compound, space group, system, theory, defect formation energy at the valence band maximum (q = -1) [eV]
SrLa2S2F4, I4/mmm, "H interstitial defect (H_i), in the growth limit that most favours this defect", r2SCAN with HSE06 band edges, 3.70